First-principles data

Within GGA-PBEsol, cubic HfRhIrSn intermetallic in F-43m is found to have a cell volume V of 268.2 Å³ and a number of formula units Z of 4.
tetragonal ZnOsPd6 intermetallic in P4/mmm was studied in optPBE-vdW, where its cell volume V equals 121.1 Å³ and its number of formula units Z equals 1.
tetragonal lead gallium aluminum selenide PbGaAlSe4 in P4/nbm was studied in B3LYP, where its cell volume V equals 400.2 Å³ and its number of formula units Z equals 2.
cubic lanthanum yttrium sulfide La6YS8 in Fm-3m was studied in r²SCAN+rVV10, where its cell volume V equals 1587 Å³ and its number of atoms in the cell equals 60.
Within r²SCAN, wurtzite InN in P63mc is found to have a cell volume V of 62.56 Å³ and a number of formula units Z of 2.
orthorhombic scandium indium gallium nitride ScIn2Ga2N5 in Imm2 was studied in HSE, where its cell volume V (20 atoms) equals 270.5 Å³.
Within r²SCAN, tetragonal cesium cadmium arsenide CsCdAs in P4/nmm is found to have a cell volume V (Z = 2) of 191.8 Å³.
Within r²SCAN, ZrV3Si2Ge2 in Pm is found to have a cell volume V of 119.5 Å³ and a number of atoms in the cell of 8.
cubic Li3Ga intermetallic in Fm-3m was studied in MACE-MPA-0 (machine-learned potential), where its cell volume V (16 atoms) equals 260.1 Å³.
orthorhombic Cu2RhNiAl4 intermetallic in Pmm2 was studied in GGA-PBEsol, where its cell volume V equals 101.7 Å³ and its number of formula units Z equals 1.
Within PBE+D3(BJ), 1T-HfSe2 in P-3m1 is found to have a cell volume V of 72.86 Å³, a number of formula units Z of 1 and a volume per atom of 24.29 Å³.
MoPt2-type VNi2 was studied in r²SCAN, where its cell volume V (6 atoms) equals 66.60 Å³.
rhombohedral lead zirconium tin oxide Pb2ZrSnO6 in R3 was studied in HSE, where its cell volume V (hexagonal axes) equals 421.5 Å³ and its number of formula units Z equals 3.
Within r²SCAN+U, pyrochlore Ce2Ti2O7 is found to have a cell volume V (Z = 8) of 1115 Å³.
Within AFQMC, BN in Fm-3m is found to have a cell volume V of 42.42 Å³ and a number of formula units Z of 4.
Within GGA-PBEsol, Hf2Ti3Ge4 in P21/c is found to have a cell volume V (Z = 2) of 295.6 Å³.
tetragonal SiZrO4 in P-4m2 was studied in GGA-PBEsol, where its cell volume V (Z = 1) equals 59.84 Å³.
Within RPBE, Mo2Ag2Cu in I4mm is found to have a cell volume V (10 atoms) of 159.9 Å³.
monoclinic Sr2AgSn2 intermetallic in C2/m was studied in r²SCAN, where its cell volume V equals 608.0 Å³, its number of formula units Z equals 4 and its volume per atom equals 30.40 Å³.
rhombohedral potassium palladium bromide KPd3Br7 in R3 was studied in r²SCAN+rVV10, where its cell volume V (hexagonal axes) equals 881.8 Å³ and its number of formula units Z equals 3.
rhombohedral rubidium copper fluoride RbCuF6 in R-3 was studied in r²SCAN+rVV10, where its cell volume V (hexagonal axes, Z = 3) equals 332.2 Å³.
Sn3Ge2Si7 in P3m1 was studied in GGA-PBEsol, where its cell volume V (12 atoms) equals 285.8 Å³ and its volume per atom equals 23.82 Å³.
Within r²SCAN+rVV10, orthorhombic barium hafnium telluride BaHfTe3 in Pnma is found to have a cell volume V of 665.0 Å³, a number of atoms in the cell of 20 and a volume per atom of 33.25 Å³.
Pb3SnS2Se2 in R-3m was studied in GGA-PBEsol, where its cell volume V (hexagonal axes) equals 634.3 Å³ and its number of atoms in the cell equals 24.